AlRu₂SiY (I4mm, No. 107) was studied in DFT-PBEsol, where its bulk modulus equals 142 GPa.

Ti8CN3 (Cmmm) (spin-orbit: if heavy) was studied in r2SCAN with the coupling to phonons, where its Sommerfeld coefficient γ in r2SCAN, with any correction for spin-orbit coupling equals 16.39 mJ/(mol K²).

C₂₄H₁₆Cl₂CuN₂O₄ (P1̄, No. 2) was studied in r2SCAN+rVV10, where its site moments (N) equals 0.05 μB and its site moments (Cu) equals 0.64 μB.

Within DFT-r2SCAN, Pd₃Se₄ (Fd3̄m, No. 227) is found to have a volume of 20.9 Å³ per atom.

Bi₂In₄Mg (Cmmm, No. 65) was studied in r2SCAN+rVV10, where its reflectance (450 nm) equals 66 %, its reflectance (550 nm) equals 73 %, its reflectance (633 nm) equals 75 % and its reflectance (650 nm) equals 76 %.

Within r2SCAN shifted to the HSE06 gap, Gd₂HfO₅ (Cmcm, No. 63) is found to have an onset of direct absorption at 1 per μm of 5.78 eV, a calculated onset above band gap of 0.35 eV, an onset of direct absorption at 10 per μm of 6.39 eV, a direct absorption at 589 nm of 0.00 per μm and an efficiency of an ideal solar cell 0.5 μm thick by direct absorption of 0.0 %.

Within DFT-HSE06, CsNpS₃ (Pm3̄m, No. 221) is found to have a calculated gap of one spin of 3.42 eV.

Within DFT-r2SCAN, MoN₂Zn (P6₃/mmc, No. 194) (600 K) is found to have a median speed (heat carriers along the worst direction) of 3.2 km/s and a median lifetime (heat carriers along the worst direction) of 2.5 ps.

MnCuAu6 (C2/m) was studied in DFT-r2SCAN, where its mean Bader charge (Mn) equals 1.09 e, its mean Bader charge (Cu) equals 0.41 e and its mean Bader charge (Au) equals -0.25 e.

Within r2SCAN + SOC, Ca₂NSbSr (P4/mmm, No. 123) (remark: The undoped crystal's own electrons and holes change the coefficient by 10 μV/K or more up to 10¹⁸ per cm³ at 600 K and up to 10¹⁹ at 900 K, and the second set's often at heavier doping and lower temperature too. Those values hang on the gap, and on giving electrons and holes the same relaxation time. r2SCAN usually makes a gap too narrow. HSE06 gives these bands a gap of 0.87 eV) is found to have a undoped Seebeck coefficient (300 K) of -38 μV/K, a undoped Seebeck coefficient (600 K) of -55 μV/K and a undoped Seebeck coefficient (900 K) of -59 μV/K.

Ba₈Bi₄O₂₄Zr₃ (I4/mmm, No. 139) was studied in DFT-HSE06, where its calculated band gap with spin-orbit coupling equals 3.24 eV.

Within DFT-PBEsol, a (001)-oriented surface of AsBrW (Pnma, No. 62) is found to have a surface energy of 0.03 J/m².

Within r2SCAN + SOC, holes in CaAl4O7 (C2/c) is found to have a Seebeck coefficient at 600 K (doping 1e+18 per cm³) of 716 μV/K, a Seebeck coefficient at 600 K (doping 1e+19 per cm³) of 518 μV/K, a Seebeck coefficient at 600 K (doping 1e+20 per cm³) of 319 μV/K and a Seebeck coefficient at 600 K (doping 1e+21 per cm³) of 110 μV/K.

Ba₄Cu₃Ga (Pmm2, No. 25) was studied in DFT-r2SCAN, where its volume equals 32.5 Å³ per atom.

Ni₂RhZn₃Zr₃ (P6̄2m, No. 189) was studied in DFT-r2SCAN, where its colour CIELAB (L*) equals 78, its colour CIELAB (a*) equals -4, its colour CIELAB (b*) equals -2 and its colour CIELAB (C*) equals 5.

Within r2SCAN+rVV10, BrLuS (Pmmn, No. 59) (300 K) is found to have a lattice thermal conductivity (a) of 7.2 W/(m K), a lattice thermal conductivity (b) of 5.6 W/(m K) and a lattice thermal conductivity (c) of 0.70 W/(m K).

Within mTASK, Ba3CaSe4 (P4/mmm) is found to have a calculated smallest direct gap of 3.847 eV.

An antimony self-interstitial in ordered Ga₀.₅Al₀.₅Sb (R3m, No. 160) was studied in r2SCAN+rVV10 with HSE06 band edges, where its zero phonon line (hole capture at charge 0) equals 0.55 eV and its relaxation energy (hole capture at charge 0) equals 0.56 eV.

Rb2PbPuO6 (R-3m) was studied in DFT-r2SCAN, where its energy above hull equals 34 meV/atom, its cohesive energy equals 4.45 eV/atom, its density equals 7.35 g/cm³ and its formation energy with spin-orbit coupling equals -2.018 eV/atom.

Within r2SCAN with HSE06 band edges, the Ni₂Si/CdS(101̄0) interface (remark: this method failed a lab check: a barrier's change between two contacts on one III–V crystal; this method failed a lab check: a barrier's change between two nitrides or other such compounds on Si or Ge) is found to have an electron barrier of 0.36 eV and a hole barrier of 1.80 eV.

An ultrathin sheet of hexagonal In₂S₄Zn (P6₃mc, No. 186) (thickness of 2 layers) was studied in DFT (LDA), where its cleavage energy equals 0.56 J/m².

Within DFT-r2SCAN, Al₆HfTa (P4/mmm, No. 123) is found to have a mean interband ε2 from 800 to 2500 nm of 22.

Within HISS, GePb₂Sn₂ (R3̄m, No. 166) is found to have a calculated band gap of 0.00 eV.

Antimony incorporated on the tin sublattice in S₃SnZr (Pnma, No. 62) (at the defect's most favorable μ limit) was studied in r2SCAN+rVV10 with HSE06 band edges (remark: further charges may be stable), where its formation energy with Fermi level in mid gap equals 0.00 eV.